When NbCuAl (I4mm) is calculated with r2SCAN+SOC, the volume of the conventional unit cell (6 atoms) is 88.15 Å³.

When La2AgAu (Pmn21) is calculated with GGA-PBEsol, the volume of the conventional unit cell (Z = 2) is 214.0 Å³ and the volume per atom is 26.75 Å³.

When MnAu2 (Cmcm) is calculated with r²SCAN, the cell volume (Z = 4) is 202.0 Å³.

When SbInO3 (Pna21) is calculated with GGA-PBEsol, the volume of the conventional unit cell is 274.3 Å³ and the number of formula units Z is 4.